First-principles data

Calculations on Ca3Fe2(SeO3)6 (space group R-3c, no. 167) with r²SCAN+U yield a nearest-neighbour bond length d(Se–O) of 1.67 Å, a nearest-neighbour bond length d(Fe–O) of 2.01 Å and a nearest-neighbour bond length d(Ca–O) of 2.43 Å. With r²SCAN, we obtain for AcReN2H (space group P4/mmm, no. 123) a nearest-neighbour bond length d(Re–H) of 1.95 Å, a nearest-neighbour bond length d(Re–N) of 2.00 Å and a nearest-neighbour bond length d(Ac–N) of 2.79 Å. Calculations on V2Ru (space group Cmcm, no. 63) with r²SCAN yield a closest V–V contact distance of 2.54 Å and a nearest-neighbour bond length d(V–Ru) of 2.58 Å. Calculations on FeNiGaAl (space group F-43m, no. 216) with r²SCAN yield a nearest-neighbour bond length d(Fe–Al) of 2.50 Å, a nearest-neighbour bond length d(Fe–Ga) of 2.50 Å and a nearest-neighbour bond length d(Ni–Ga) of 2.50 Å. Calculations on K2Se2S (space group Cmc21) with r²SCAN+rVV10 yield a nearest-neighbour bond length d(Se–S) of 2.25 Å and a nearest-neighbour bond length d(K–S) of 3.14 Å. Calculations on AgHgAlF6 (space group P-31c, no. 163) with r²SCAN yield a nearest-neighbour bond length d(Al–F) of 1.81 Å, a nearest-neighbour bond length d(Hg–F) of 2.31 Å and a nearest-neighbour bond length d(Ag–F) of 2.47 Å. With r²SCAN+rVV10, we obtain for CsCe2CuTeSe3 (space group Cmcm, no. 63) a nearest-neighbour bond length d(Cu–Se) of 2.47 Å, a nearest-neighbour bond length d(Ce–Se) of 2.89 Å, a nearest-neighbour bond length d(Ce–Te) of 3.23 Å and a nearest-neighbour bond length d(Cs–Se) of 3.58 Å. Calculations on PdAu3 (space group Pmmn, no. 59) with r²SCAN yield a closest Au–Au contact distance of 2.83 Å and a nearest-neighbour bond length d(Pd–Au) of 2.85 Å. With r²SCAN+U, we obtain for CuMgSi2O6 (space group C2/c) a nearest-neighbour bond length d(Si–O) of 1.58 Å, a nearest-neighbour bond length d(Cu–O) of 1.93 Å and a nearest-neighbour bond length d(Mg–O) of 1.96 Å. With r²SCAN, we obtain for LaSe2F (space group Cm, no. 8) a closest Se–Se contact distance of 2.40 Å and a nearest-neighbour bond length d(La–F) of 2.42 Å. With r²SCAN, we obtain for Cu4AuZn3 (space group Pmma, no. 51) a nearest-neighbour bond length d(Cu–Zn) of 2.54 Å and a nearest-neighbour bond length d(Cu–Au) of 2.64 Å. With r²SCAN, we obtain for Ti3GeO7 (space group P21/m) a nearest-neighbour bond length d(Ti–O) of 1.76 Å and a nearest-neighbour bond length d(Ge–O) of 1.86 Å. With r²SCAN, we obtain for Ca5YbO6 (space group C2/m, no. 12) a nearest-neighbour bond length d(Yb–O) of 2.38 Å and a nearest-neighbour bond length d(Ca–O) of 2.39 Å. With r²SCAN+U, we obtain for KMg4Mn6O15 (space group Im-3m, no. 229) a nearest-neighbour bond length d(Mn–O) of 1.92 Å, a nearest-neighbour bond length d(Mg–O) of 2.08 Å and a nearest-neighbour bond length d(K–O) of 3.15 Å. With r²SCAN+U, we obtain for Fe2Ti3Sn(PO4)6 (space group P1, no. 1) a nearest-neighbour bond length d(P–O) of 1.50 Å, a nearest-neighbour bond length d(Ti–O) of 1.89 Å, a nearest-neighbour bond length d(Sn–O) of 1.99 Å and a nearest-neighbour bond length d(Fe–O) of 2.11 Å. Calculations on SrLaRh2In4 (space group Amm2) with r²SCAN yield a nearest-neighbour bond length d(La–Rh) of 2.70 Å, a nearest-neighbour bond length d(Rh–In) of 2.77 Å and a nearest-neighbour bond length d(Sr–Rh) of 2.88 Å. With r²SCAN, we obtain for Cs4Mg3F10 (space group Cmce) a nearest-neighbour bond length d(Mg–F) of 1.91 Å and a nearest-neighbour bond length d(Cs–F) of 2.93 Å. Calculations on CsTlGeOSe2 (space group C2/m, no. 12) with r²SCAN+rVV10 yield a nearest-neighbour bond length d(Ge–O) of 1.84 Å, a nearest-neighbour bond length d(Ge–Se) of 2.29 Å, a nearest-neighbour bond length d(Tl–Se) of 2.94 Å and a nearest-neighbour bond length d(Cs–O) of 3.18 Å. With r²SCAN, we obtain for Rb3NaPu2O9 (space group P-3m1, no. 164) a nearest-neighbour bond length d(Pu–O) of 1.91 Å, a nearest-neighbour bond length d(Na–O) of 2.43 Å and a nearest-neighbour bond length d(Rb–O) of 3.01 Å. With r²SCAN, we obtain for LaY2Au2Zn2Si4 (space group Immm) a nearest-neighbour bond length d(Zn–Si) of 2.31 Å, a nearest-neighbour bond length d(Au–Si) of 2.53 Å, a nearest-neighbour bond length d(La–Zn) of 3.17 Å and a nearest-neighbour bond length d(Y–Si) of 3.17 Å. Calculations on TaAuAl (space group P4/nmm, no. 129) with r²SCAN yield a nearest-neighbour bond length d(Au–Al) of 2.70 Å and a closest Ta–Ta contact distance of 2.72 Å. With r²SCAN, we obtain for Sm2RuGe2 (space group C2/m, no. 12) a nearest-neighbour bond length d(Ru–Ge) of 2.45 Å and a nearest-neighbour bond length d(Sm–Ge) of 2.96 Å. With r²SCAN, we obtain for Y3Ni2Ag (space group P4/mmm, no. 123) a nearest-neighbour bond length d(Y–Ni) of 2.91 Å and a nearest-neighbour bond length d(Y–Ag) of 3.13 Å. Calculations on pseudowollastonite-type barium germanate with r²SCAN yield a nearest-neighbour bond length d(Ge–O) of 1.72 Å and a nearest-neighbour bond length d(Ba–O) of 2.64 Å. Calculations on La2CoAuN (space group P4/mmm, no. 123) with r²SCAN yield a nearest-neighbour bond length d(Co–N) of 1.84 Å, a nearest-neighbour bond length d(La–N) of 2.64 Å and a nearest-neighbour bond length d(La–Au) of 3.22 Å. Calculations on AgScSnS4 (space group Imma, no. 74) with r²SCAN yield a nearest-neighbour bond length d(Ag–S) of 2.48 Å, a nearest-neighbour bond length d(Sn–S) of 2.56 Å and a nearest-neighbour bond length d(Sc–S) of 2.58 Å. With r²SCAN, we obtain for ZrPd9In2 (space group P4/mmm, no. 123) a nearest-neighbour bond length d(Pd–In) of 2.81 Å, a closest Pd–Pd contact distance of 2.81 Å and a nearest-neighbour bond length d(Zr–Pd) of 2.81 Å. With r²SCAN, we obtain for NaCaAsO4 (space group Pnma, no. 62) a nearest-neighbour bond length d(As–O) of 1.68 Å, a nearest-neighbour bond length d(Ca–O) of 2.30 Å and a nearest-neighbour bond length d(Na–O) of 2.37 Å. With r²SCAN, we obtain for VIrPd2 (space group Ama2, no. 40) a nearest-neighbour bond length d(V–Ir) of 2.64 Å and a closest Pd–Pd contact distance of 2.67 Å. With r²SCAN+U+rVV10, we obtain for CdI2-type nickel dioxide a nearest-neighbour bond length d(Ni–O) of 1.86 Å. With r²SCAN+rVV10, we obtain for Cs3KNa2I6 (space group C2/m, no. 12) a nearest-neighbour bond length d(Na–I) of 3.26 Å, a nearest-neighbour bond length d(K–I) of 3.45 Å and a nearest-neighbour bond length d(Cs–I) of 3.72 Å. With r²SCAN, we obtain for CsAgF3 (space group I4/mmm) a nearest-neighbour bond length d(Ag–F) of 2.08 Å and a nearest-neighbour bond length d(Cs–F) of 3.12 Å.